[PET-MAD-S 1.6 (machine-learned potential)] SrAu2SiS3Se (P1): wavenumber of the lowest-lying optical phonon at the Brillouin zone centre (negative if imaginary) = 30.59 cm⁻¹
[r²SCAN] BeHgZn2S4 (R3m): wavenumber of the lowest-lying optical phonon at the Brillouin zone centre (negative if imaginary) = 28.29 cm⁻¹, average electronic part of the relative permittivity = 6.011, n_∞ (orientational average) = 2.452
[HSE] YIr2Zn (R3m): wavenumber of the lowest-lying optical phonon at the Brillouin zone centre (negative if imaginary) = 92.39 cm⁻¹
[GGA-PBEsol] CdHfN2 (R-3m): wavenumber of the lowest-lying optical phonon at the Brillouin zone centre (negative if imaginary) = 62.73 cm⁻¹, average electronic part of the relative permittivity = 9.618, n_∞ (orientational average) = 3.101
[EAM (force field)] B20 PtAl (P213), -0.8% (111) biaxial strain: wavenumber of the lowest-lying optical phonon at the Brillouin zone centre (negative if imaginary) = 46.85 cm⁻¹
[GGA-PBEsol] Rb2InBiI6 (R3), 3 GPa: wavenumber of the lowest-lying optical phonon at the Brillouin zone centre (negative if imaginary) = 16.96 cm⁻¹
[GGA-PBEsol] AuLaO2 (R-3m): wavenumber of the lowest-lying optical phonon at the Brillouin zone centre (negative if imaginary) = 82.83 cm⁻¹, average electronic part of the relative permittivity = 5.239, n_∞ (orientational average) = 2.289, Δn (n_e − n_o) = -0.032
[PET-OMat-S (machine-learned potential)] L12 Ni3Ge (Pm-3m), -0.8% [111] uniaxial strain: wavenumber of the lowest-lying optical phonon at the Brillouin zone centre (negative if imaginary) = 164.9 cm⁻¹